[SevenNet-l3i5 (machine-learned potential)] Sc2IrAgAl4 (Pm): volume of the unit cell = 141.6 Å³, number of atoms in the cell = 8
[GGA-PBEsol] Ca3YPt4 (I4/mmm): unit cell volume (Z = 2) = 324.9 Å³